{"compound": "monoclinic CdCl₈Cu₃", "space_group": "C2/m", "method": "r2SCAN+rVV10", "nearest neighbours (Cu–Cl) [Å]": 2.29, "nearest neighbours (Cd–Cl) [Å]": 2.52}
{"compound": "LaPdCu2", "space_group": "Cmcm", "method": "r2SCAN meta-GGA", "nearest neighbours (Cu–Cu) [Å]": 2.48, "nearest neighbours (Pd–Cu) [Å]": 2.66, "nearest neighbours (La–Pd) [Å]": 2.92}
{"compound": "RbNaSe3", "space_group": "Cmc21", "method": "r2SCAN+rVV10", "nearest neighbours (Se–Se) [Å]": 2.39, "nearest neighbours (Na–Se) [Å]": 2.96, "nearest neighbours (Rb–Se) [Å]": 3.41}
{"compound": "NiSi64", "space_group": "R-3m", "method": "r2SCAN meta-GGA", "nearest neighbours (Ni–Si) [Å]": 2.31, "nearest neighbours (Si–Si) [Å]": 2.34}
{"compound": "La2FeGaO6", "space_group": "P21/c", "method": "r2SCAN+U", "nearest neighbours (Ga–O) [Å]": 1.98, "nearest neighbours (Fe–O) [Å]": 2.01, "nearest neighbours (La–O) [Å]": 2.41}
{"compound": "CsScPuBr6", "space_group": "C2", "method": "r2SCAN+rVV10", "nearest neighbours (Sc–Br) [Å]": 2.67, "nearest neighbours (Pu–Br) [Å]": 2.92, "nearest neighbours (Cs–Br) [Å]": 3.54}
{"compound": "orthorhombic Cm₃PS₂", "space_group": "Immm", "method": "r2SCAN meta-GGA", "nearest neighbours (Cm–P) [Å]": 2.81, "nearest neighbours (Cm–S) [Å]": 2.84}
{"compound": "SbSAt", "space_group": "Pnma", "method": "r2SCAN+rVV10", "nearest neighbours (Sb–S) [Å]": 2.47, "nearest neighbours (Sb–At) [Å]": 3.18}
{"compound": "hexagonal Cr₃Nb₂Ru", "space_group": "P6₃/mmc", "method": "r2SCAN meta-GGA", "nearest neighbours (Cr–Cr) [Å]": 2.37, "nearest neighbours (Cr–Ru) [Å]": 2.54, "nearest neighbours (Nb–Ru) [Å]": 2.89}
{"compound": "monoclinic AuCuS₂Se₂", "space_group": "P2₁/m", "method": "r2SCAN meta-GGA", "nearest neighbours (Se–S) [Å]": 2.26, "nearest neighbours (Cu–S) [Å]": 2.30, "nearest neighbours (Au–S) [Å]": 2.39, "nearest neighbours (Cu–Se) [Å]": 2.41}
{"compound": "orthorhombic O₃SrZn₂", "space_group": "Immm", "method": "r2SCAN meta-GGA", "nearest neighbours (Zn–O) [Å]": 1.96, "nearest neighbours (Sr–O) [Å]": 2.66}
{"compound": "Co3Rh2", "space_group": "I4/mmm", "method": "r2SCAN meta-GGA", "nearest neighbours (Co–Co) [Å]": 2.41, "nearest neighbours (Co–Rh) [Å]": 2.55}
{"compound": "tetragonal Cu₂DyF₈Na", "space_group": "I422", "method": "r2SCAN meta-GGA", "nearest neighbours (Cu–F) [Å]": 1.89, "nearest neighbours (Dy–F) [Å]": 2.27, "nearest neighbours (Na–F) [Å]": 2.39}
{"compound": "tetragonal AuCFeLa₂", "space_group": "P4/mmm", "method": "r2SCAN meta-GGA", "nearest neighbours (Fe–C) [Å]": 1.89, "nearest neighbours (La–C) [Å]": 2.68, "nearest neighbours (La–Au) [Å]": 3.28}
{"compound": "monoclinic Br₂Cs₂I₄Zr", "space_group": "C2/m", "method": "r2SCAN+rVV10", "nearest neighbours (Zr–Br) [Å]": 2.60, "nearest neighbours (Zr–I) [Å]": 2.88, "nearest neighbours (Cs–Br) [Å]": 3.77}
{"compound": "monoclinic Au₂K₂NpSe₄", "space_group": "C2/m", "method": "r2SCAN+rVV10", "nearest neighbours (Au–Se) [Å]": 2.58, "nearest neighbours (Np–Se) [Å]": 2.84, "nearest neighbours (K–Se) [Å]": 3.28}